Computed values

Within r²SCAN, BaNi2Si [Pmmn] is found to have an elastic shear modulus of 24.4 GPa, an elastic modulus of 65.6 GPa, a Poisson's ratio ν of 0.34, a density ρ of 5.94 g/cm3, a bulk modulus (K) of 68.0 GPa and a universal elastic anisotropy index of 3.9.

Within r²SCAN, MoBO4 [I-4] is found to have a formation energy from the elements of -2.11 eV per atom.

Within r²SCAN, BaY2Mg3 [P4/mmm] is found to have a real permittivity ε′ at 633 nm of -3.5 and an Im(ε) at 633 nm of 12.

Within r2SCAN+rVV10, amorphous As5Se86Te9 (remark: a learned potential made the glass; this method failed its lab check; its conductivities tend to be low) is found to have an Allen-Feldman thermal conductivity at room temperature of 0.135 W/m-K and a thermal diffusivity coefficient at room temperature of 0.107 mm²/s.

Sc2TeS2(001) [Immm] (half a layer of Te termination above Sc) was studied in r2SCAN+rVV10, where its energy of occupied surface states above the valence band maximum equals 0.11 eV and its half the trace of the surface stress tensor (tensile positive) equals -0.4 N/m.

Within r2SCAN+rVV10, 1T-niobium diselenide is found to have an interband ε2 at 3 eV of 4.6 and an interband ε2 at 5 eV of 11.

Within r2SCAN+rVV10, Ag(110) grown on trigonal SiO2(01-11) is found to have a minimum distance across the interface d_min of 2.17 angstrom and an interface dipole potential of -1.08 eV.

A zinc interstitial in zinc arsenate [P21/c] (optimal growth conditions for forming the defect) was studied in r2SCAN with HSE06 band edges, where its formation energy for EF in the middle of the band gap equals 1.05 eV.

Within r²SCAN, CrRu4Ga3 [I4/mmm] is found to have an interband ε2 at 0.5 eV of 52, an interband ε2 at 0.75 eV of 33, an interband ε2 at 1 eV of 23, an interband ε2 at 1.25 eV of 20, an interband ε2 at 1.5 eV of 22 and an interband ε2 at 2 eV of 20.

Within r2SCAN with spin–orbit coupling, SmMgGa [P-62m] (remark: The undoped crystal's own electrons and holes change the coefficient by 10 μV/K or more up to 10²⁰ per cm³ at 300 K, up to 10²¹ at 600 K and up to 10²¹ at 900 K, and the second set's often at heavier doping and lower temperature too. Those values, of which some even have their sign reversed, hang on the overlap, and on giving electrons and holes the same relaxation time. r2SCAN can close a real gap. In the DFT code and without spin-orbit coupling, HSE06 gives these bands no gap) is found to have an intrinsic carrier concentration ni at room temperature of 1.6e+20 cm^-3, an intrinsic carrier concentration ni at T = 600 K of 2.3e+20 cm^-3 and an intrinsic carrier concentration ni at T = 900 K of 3.7e+20 cm^-3.

Within r²SCAN, RbCaCuF6 [Imma] is found to have a formation energy from the elements of -2.87 eV per atom.

KCoAu3(CN)6 [P312] was studied in r²SCAN, where its elastic stiffness constant C11 equals 33.4 GPa, its elastic stiffness constant C12 equals 19.8 GPa, its elastic stiffness constant C13 equals 51.5 GPa, its elastic stiffness constant C33 equals 148 GPa, its elastic stiffness constant C44 equals 24.9 GPa and its elastic stiffness constant C15 equals -9.3 GPa.

Within r²SCAN, ZrCoAu [Cmcm] is found to have a TMF of 712 K and a Curie–Weiss θ of 712 K.

Within r²SCAN, a neutral missing silicon atom (site 1 of 2) in SrCaIr2Si2 [P4mm] (24-atom supercell) is found to have an average nearest-neighbor outward relaxation at the defect site of -0.001 angstrom and a maximum host-atom displacement Δr_max of 0.148 angstrom.

Within r2SCAN with spin–orbit coupling, K6Na2MnW6O24·12H2O [R-3m] is found to have a magneto-crystalline anisotropy energy density K_MCA of 0.031 MJ/m³ and a MCA energy of 0.17 meV per magnetic atom.

LaPtPO [C2/c] was studied in r2SCAN+rVV10, where its density ρ equals 9.09 g/cm3, its signed distance to the hull of all other phases (positive above) equals 49 meV per atom, its energy of cohesion equals 6.33 eV per atom and its total density of states (TDOS) at EF equals 0.31 per eV per atom.

Within r²SCAN, LaPd4In6 [P-6m2] is found to have a La-site Vzz of -6.91 ×10²¹ V/m², a lanthanum electric field gradient (EFG) asymmetry parameter of 0.00, an absolute value of the nuclear quadrupole coupling constant of lanthanum of 34.4 MHz and a highest ν_NQR(La) of 7.37 MHz.

GdPS [Pnma] (at 600 K) was studied in r²SCAN, where its median mean free path Λ of thermal energy carriers equals 17 nm, its median heat-carrier speed equals 2.5 km s⁻¹ and its median relaxation time of heat-carrying phonons equals 6.7 ps.

Ni4SbAs [Imma] was studied in r²SCAN, where its Ni 3d PDOS per atom integrated over occupied states equals 8.9, its centre of gravity of the occupied Ni 3d states with respect to the Fermi energy equals -1.90 eV, its Sb 5s PDOS per atom integrated over occupied states equals 1.7, its centre of gravity of the occupied Sb 5s states with respect to the Fermi energy equals -10.37 eV, its Sb 5p PDOS per atom integrated over occupied states equals 3.5 and its centre of gravity of the occupied Sb 5p states with respect to the Fermi energy equals -4.54 eV.

Within PBEsol, a germanium-for-silicon substitution in HP3-silicon disulfide (1 out of 16) is found to have an energy of substitution of 0.97 eV.

Within r2SCAN+rVV10, Cs4HBrCl2 [P2/m] is found to have an absolute value of the nuclear quadrupole coupling constant of bromine of 3.74 MHz and a highest ν_NQR(Br) of 1.89 MHz.

Within r2SCAN+rVV10, Ac3Bi2Te [Immm] is found to have a formation energy from the elements of -1.48 eV per atom.

C12H25NO5 [P1] was studied in r2SCAN+rVV10, where its H–O nearest-neighbor distance equals 0.98 angstrom, its H–N nearest-neighbor distance equals 1.03 angstrom, its C–H nearest-neighbor distance equals 1.09 angstrom, its C–O nearest-neighbor distance equals 1.22 angstrom, its C–C nearest-neighbor distance equals 1.51 angstrom and its C–N nearest-neighbor distance equals 1.52 angstrom.

Within r²SCAN, a neutral missing titanium atom (next to 3 N) in Ti4BN2 [Cmcm] (42-atom supercell) is found to have an average nearest-neighbor outward relaxation at the defect site of 0.082 angstrom and a maximum host-atom displacement Δr_max of 0.144 angstrom.